DFT results

| crystal | symmetry | theory | small-sphere absorption in water over the 400–700 nm range [μm²/μm³] | small-sphere absorption in water over the 700–1350 nm range [μm²/μm³] |
|---|---|---|---|---|
| Ni3Zn2In | P4/mmm | DFT (r2SCAN) | 24 | 6.4 |
| Na3PdAs3 | C2/m | DFT (r2SCAN) | 17 | 14 |
| Pd7Cu3 | C2/m | DFT (r2SCAN) | 17 | 3.5 |
| AuSn4As3 | R3m | r²SCAN+rVV10 | 12 | 6.1 |
| Ba2Ga3Si | P-6m2 | DFT (r2SCAN) | 14 | 8.1 |
| ScPt5Al2 | I4/mmm | DFT (r2SCAN) | 9.7 | 4.4 |
| CaYPdGa | Amm2 | DFT (r2SCAN) | 30 | 5.7 |
| Sc6CN2S3 | C2/m | DFT (r2SCAN) | 10 | 18 |
| Li2IrPdN | P4/mmm | DFT (r2SCAN) | 18 | 7.1 |
| La3TlC | Pm-3m | DFT (r2SCAN) | 19 | 5.5 |
| LaRu2B2 | Fddd | DFT (r2SCAN) | 12 | 5.0 |
| Mg5Sn2 | Ibam | DFT (r2SCAN) | 9.2 | 4.3 |